Compound  Symmetry  Theory  Constant-volume specific heat capacity at 298 K [J/(g K)]
SrGaAlTe4  P4/nbm  r²SCAN+rVV10  0.240